Calculated properties

We ran PBE on SrRh4Sn2 [I4/mcm, #140] and found that its calculated band gap is 0.00 eV.

We ran HSE06 on Na5Ag2Cl7 [R-3m] and found that its calculated band gap is 3.64 eV.

When half-Heusler TiPdGe (at 10 GPa) is calculated with GW (G0W0 from PBE), the calculated band gap is 0.90 eV.

We ran r2SCAN on KAcF4 [Pmn21] and found that its calculated band gap is 7.39 eV.

We ran optB86b-vdW on NaTl-type LiZn and found that its calculated band gap is 0.00 eV.

When K2W4O13 [P6, #168] is calculated with HSE06, the calculated band gap is 3.52 eV.

When cotunnite HfO2 [Pnma] is calculated with r2SCAN, the calculated band gap is 3.97 eV. As measured, HfO2 (phase not stated) has a band gap of 5.65 eV (indirect).

We ran PBE on VTaNbC3 [I4mm, #107] (on the lattice of TiTaNbC3) and found that its calculated band gap is 0.00 eV.

When MgCdGe2O6 [R3] is calculated with HSE06@PBE, the calculated band gap is 4.19 eV.

We ran GLLB-SC on Ga8P7Sb [Cm, #8] and found that its calculated band gap is 0.68 eV.

We ran HSE06 on InB3N4 [P-43m, #215] and found that its calculated band gap is 4.66 eV.

When KNaZn2P2 [P-3m1, #164] (start: r²SCAN) is calculated with GW (G0W0 from r2SCAN), the calculated band gap is 2.18 eV.